Computed values

Compound & Symmetry & Theory & Result \\
\hline
BaGa$_3$Sn & I4mm & r2SCAN & tin 5s occupation number per atom 1.3; mean energy of the filled tin 5s states measured from the Fermi level -7.83 eV; tin 5p occupation number per atom 2.9; mean energy of the filled tin 5p states measured from the Fermi level -3.17 eV \\
SrGa$_3$Sn & Imm2 & r2SCAN & tin 5p occupation number per atom 2.9; mean energy of the filled tin 5p states measured from the Fermi level -3.30 eV \\
Cr$_2$UTcO$_8$ & Cmmm & r²SCAN+U & technetium 4d occupation number per atom 4.8; Tc 4d-band center vs. VBM (occupied states) -3.96 eV; oxygen 2p occupation number per atom 4.8; O 2p-band center vs. VBM (occupied states) -4.84 eV \\
CoNiPt$_2$ & P4/mmm & r2SCAN & cobalt 3d occupation number per atom 7.6; mean energy of the filled cobalt 3d states measured from the Fermi level -2.74 eV; nickel 3d occupation number per atom 8.7; mean energy of the filled nickel 3d states measured from the Fermi level -2.13 eV; platinum 5d occupation number per atom 9.0; mean energy of the filled platinum 5d states measured from the Fermi level -3.73 eV \\